Simulation summary

r2SCAN+rVV10 predicts that a cubic Ca(110)/tetragonal W5Si3(110) junction has a separation work of 2.31 J/m^2, a d_min (film–substrate) of 2.89 angstrom and a CPD of -1.80 eV.